formula  space group  functional  remark  result
InRbSe  Cmcm, #63  MACE-MPA-0 (machine-learned potential)  -  unit-cell volume (12 atoms) 397.7 Å³; volume per atom 33.14 Å³
Al2CrTeO8  Cmmm  PET-OMat-S (machine-learned potential)  -  cell volume 239.9 Å³; number of formula units Z 2
Ti3ZnAl2  P4/mmm  MACE-MPA-0 (machine-learned potential)  -  volume of the unit cell (Z = 1) 95.68 Å³; volume per atom 15.95 Å³
K2NiCl5  I4mm  r²SCAN50  -  unit cell volume 445.4 Å³; number of formula units Z 2; volume per atom 27.84 Å³
Ni4Mg3In5  P-43m  OFR2  -  cell volume 225.6 Å³; number of formula units Z 1
CaZr2TeO8  Cmmm  DFT-HSE06  -  unit cell volume 305.3 Å³; number of formula units Z 2
B6N5P  Pmm2, #25  GFN1-xTB (tight binding)  -  volume of the conventional unit cell 81.77 Å³; number of atoms in the cell 12
zinc-blende cadmium(II) telluride  F-43m, #216  optB88-vdW  -  cell volume (Z = 4) 292.4 Å³
B2CoNb2  P4/mbm, #127  DFT-r2SCAN  -  cell volume V (10 atoms) 113.3 Å³
CdSnBr6  P3  DFT-r2SCAN  -  unit-cell volume (Z = 3) 753.4 Å³
Cl2CuO2Pb2  I4/mmm, #139  DFT (LDA)  -  volume of the conventional unit cell (Z = 2) 240.4 Å³; volume per atom 17.17 Å³
B2 MgPd  -  RPBE  -  volume of the unit cell 33.49 Å³; number of formula units Z 1; volume per atom 16.74 Å³
AgCuSn2  P4mm, #99  DFT (LDA)  -  unit-cell volume 77.42 Å³; number of atoms in the cell 4
trimolybdenum phosphide  I-42m, #121  r²SCAN+rVV10  -  unit-cell volume (32 atoms) 459.5 Å³; volume per atom 14.36 Å³
Co3Mn2Ni3  P-4m2, #115  MEAM (force field)  -  cell volume V 90.06 Å³; number of atoms in the cell 8; volume per atom 11.26 Å³
GeO4Si  P3121, #152  DFT-r2SCAN  -  cell volume 234.7 Å³; number of atoms in the cell 18
Tl2GeClBr3  Immm  rev-vdW-DF2  -  conventional cell volume (Z = 2) 470.2 Å³
InAlO3  R3c  DFT-PBEsol  -  unit cell volume (hexagonal axes, 30 atoms) 306.4 Å³
BaCd2La4O10Sr  I422, #97  SevenNet-l3i5+D3(BJ) (machine-learned potential)  -  unit cell volume (36 atoms) 581.3 Å³
Au2GeTe4Zn  I-4, #82  DFT-PBEsol  -  volume of the conventional unit cell (Z = 2) 468.5 Å³
CSi3  P3m1, #156  SevenNet-0 (machine-learned potential)  doubtful: it relaxed to a cell whose proportions differ from the given one's by over 8%  volume of the conventional unit cell 171.1 Å³; number of atoms in the cell 12
GeMoTi  Pnma, #62  DFT-PBEsol  -  volume of the unit cell (12 atoms) 185.3 Å³
In2BiSe  C2/m  BEEF-vdW  -  cell volume 241.0 Å³; number of atoms in the cell 8
CoF6LiNa2  P-31m, #162  r²SCAN+U  -  unit-cell volume 123.2 Å³; number of atoms in the cell 10